Within r2SCAN+rVV10, Cs2PbI3Cl (space group Immm) is found to have a mean Bader basin volume (Cs) of 43.2 Å³, a mean Bader basin volume (Pb) of 24.4 Å³, a mean Bader basin volume (I) of 57.9 Å³ and a mean Bader basin volume (Cl) of 36.4 Å³.
Within r²SCAN, Ti2VS4 (space group C2/m) is found to have a mean Bader basin volume (Ti) of 9.3 Å³, a mean Bader basin volume (V) of 10.2 Å³ and a mean Bader basin volume (S) of 22.6 Å³.
Pd1 Se1 Sn1 (space group Pca21, no. 29) was studied in r²SCAN, where its mean Bader basin volume (Pd) equals 19.2 Å³, its mean Bader basin volume (Sn) equals 20.8 Å³ and its mean Bader basin volume (Se) equals 23.4 Å³.
Nd2Fe17N3 (space group R-3m) was studied in r²SCAN, where its mean Bader basin volume (Nd) equals 17.8 Å³, its mean Bader basin volume (Fe) equals 12.7 Å³ and its mean Bader basin volume (N) equals 10.1 Å³.
Cl6 F2 Mn1 (space group C2/m, no. 12) was studied in r2SCAN+rVV10, where its mean Bader basin volume (Mn) equals 8.5 Å³, its mean Bader basin volume (Cl) equals 24.8 Å³ and its mean Bader basin volume (F) equals 14.3 Å³.
Li1 O2 Rb5 Se1 (space group P4/mmm, no. 123) was studied in r2SCAN+rVV10, where its mean Bader basin volume (Rb) equals 28.8 Å³, its mean Bader basin volume (Li) equals 4.5 Å³, its mean Bader basin volume (O) equals 26.6 Å³ and its mean Bader basin volume (Se) equals 49.5 Å³.
Within r²SCAN, Yb3Ge5 (space group P-62m) is found to have a mean Bader basin volume (Yb) of 16.5 Å³ and a mean Bader basin volume (Ge) of 24.3 Å³.
Within r²SCAN, Ca1 Ga1 O1 Y2 (space group P4/mmm, no. 123) is found to have a mean Bader basin volume (Ca) of 13.8 Å³, a mean Bader basin volume (Y) of 18.2 Å³, a mean Bader basin volume (Ga) of 40.2 Å³ and a mean Bader basin volume (O) of 13.1 Å³.
ordered W0.25Mo0.75TeSe (space group P3m1, no. 156) was studied in r2SCAN+rVV10, where its mean Bader basin volume (W) equals 16.2 Å³, its mean Bader basin volume (Mo) equals 14.8 Å³, its mean Bader basin volume (Te) equals 28.6 Å³ and its mean Bader basin volume (Se) equals 25.3 Å³.
Cd1 Cu2 S2 Se2 Sn1 (space group Fmm2, no. 42) was studied in r²SCAN, where its mean Bader basin volume (Cu) equals 14.9 Å³, its mean Bader basin volume (Cd) equals 20.7 Å³, its mean Bader basin volume (Sn) equals 20.5 Å³, its mean Bader basin volume (Se) equals 29.8 Å³ and its mean Bader basin volume (S) equals 25.9 Å³.
Within r²SCAN, RaSr3Sn4O12 (space group Amm2) is found to have a mean Bader basin volume (Ra) of 23.3 Å³, a mean Bader basin volume (Sr) of 16.4 Å³, a mean Bader basin volume (Sn) of 9.6 Å³ and a mean Bader basin volume (O) of 13.5 Å³.
B1 Ca2 H1 N2 (space group Pnma, no. 62) was studied in r²SCAN, where its mean Bader basin volume (Ca) equals 12.9 Å³, its mean Bader basin volume (B) equals 3.5 Å³, its mean Bader basin volume (N) equals 20.3 Å³ and its mean Bader basin volume (H) equals 13.3 Å³.